First-principles data

| formula | method | interface energy [J/m²] |
|---|---|---|
| C49-TiSi2/Ge(100) interface | DFT-r2SCAN | 0.809 |
| Pt3Zn/InP(100) interface | DFT-r2SCAN | -0.06 |
| NiSi2/CdS(0001) interface | DFT-r2SCAN | 0.890 |
| Zr2Rh/GaN(000-1) interface | DFT-r2SCAN | -1.39 |
| YCo2/ZnO(0001) interface | DFT-r2SCAN | -4.55 |
| ZrAl3/diamond(100) interface | DFT-r2SCAN | 3.74 |
| CoAl/InP(110) interface | DFT-r2SCAN | 1.44 |
| Sc3CoC4/ZnO(0001) interface | DFT-r2SCAN | -4.98 |